Computed values

formula & space group & theory & remark & net moment per formula unit [μB] \\
\hline
Ge3 O8 Si1 & Cmmm, No. 65 & r2SCAN & - & 0.00 \\
Au2 Cu1 Ti1 & P4mm, No. 99 & MS2 & another spin order may be lower & 0.85 \\
C3 Si2 V1 & P3m1, No. 156 & MS1 & another spin order may be lower & 0.99 \\
Au1 Co1 Fe2 N1 & P4/mmm, No. 123 & r2SCAN & - & 7.15 \\
Cr1 I3 O9 & P63, No. 173 & r2SCAN+rVV10 & the magnetic order is undecided & 3.00 \\
Ga1 Ni1 Pt2 & P4/mmm, No. 123 & r2SCAN & - & 0.89 \\
manganese metagermanate (MnGeO3) & R32, No. 155 & r2SCAN+rVV10 & not the ground state & 5.0 \\
rubidium germanium bromide (RbGeBr3) & P21/m, No. 11 & r2SCAN+rVV10 & - & 0.00 \\
Au1 Be2 Pd2 Rh1 & P4/mmm, No. 123 & PBEsol & - & 0.00 \\
Mg2 Te3 Zn1 & Cmc21, No. 36 & r2SCAN & - & 0.00 \\
copper(I) phosphide (Cu3P) & P63/mmc, No. 194 & r2SCAN+rVV10 & - & 0.00 \\
Mg2B & P-3m1 & r2SCAN & - & 0.00 \\
Ag4TeS7 & R3 & r2SCAN & - & 0.00 \\
Ga7 In8 P16 Sb1 & R3m, No. 160 & r2SCANh & - & 0.00 \\
SnB2MoO6 & R-3 & AM05 & another spin order may be lower & 2.0 \\
pyrochlore Y2V2O7 & - & r2SCAN & - & 2.00 \\
Ni2RhIr & Pmm2 & r2SCAN & - & 0.00 \\
Mn2 Pb3 Sn1 & Fmm2, No. 42 & PBEsol & another spin order may be lower & 5.83 \\
O4 V1 W1 & P21/c, No. 14 & HSEsol & - & 2.92 \\
Br2 Cu1 O2 Sr2 & I4/mmm, No. 139 & revPBE & it relaxed far from the starting structure & 0.00 \\
Mo1 Na2 O6 Th1 & Cmc21, No. 36 & r2SCAN & - & 0.00 \\
Al1 Fe1 Rh1 Ti1 & P4/nmm, No. 129 & r2SCAN & - & 0.00 \\
Ca1 Si2 Zn1 & Cmcm, No. 63 & r2SCAN+rVV10 & - & 0.00 \\
DyPaO4 & P4/mmm & r2SCAN & 4f moments left out & 0.00 \\